ScTaRu2 (P4/mmm), (101) surface, ending in half a plane of Sc over Ru by r2SCAN -> WF 3.69 eV
B2 NiMn (Pm-3m), In substituting for Ni, 1 in 16 by PBEsol -> average DOS within approximately ±0.4 eV of the Fermi level 0.810 states/eV per atom, spin polarization P close to the Fermi level -44.95 %, max. atomic spin moment ms 3.435 μ_B
orthorhombic ZnSiP2 (zinc silicon phosphide) (Pca21), (010) surface plane by r2SCAN -> surface IP 5.78 eV
trigonal SrBiPtO6 (P312) by r2SCAN -> worst-axis ρ0λ 83.5 ×10⁻¹⁶ Ω m², spin polarization of the current -100 %
cubic HfCu3 (Pm-3m) by SevenNet-0 (machine-learned potential) -> softest optical mode frequency at q = 0 (negative if unstable) 69.11 1/cm
tetragonal SrCoAuP (P4/nmm) by r2SCAN -> elastic stiffness constant C11 161 GPa, elastic stiffness constant C12 50.3 GPa, elastic stiffness constant C13 51.6 GPa, elastic stiffness constant C33 109 GPa, elastic stiffness constant C44 21.8 GPa, elastic stiffness constant C66 67.2 GPa
tetragonal Sc2MgPd4Al (P4/mmm), (100) surface plane, outermost layer ScPd2Al, subsurface ScMgPd2 by r2SCAN -> WF 4.00 eV
Pb2MnBr6 (C2/m) by r²SCAN+U+rVV10 -> effective electron mass in the b direction 0.36 m₀, electron m* at 24° relative to the c axis 0.97 m₀, effective mass mn* for electrons 4° away from [10−1] 1.6 m₀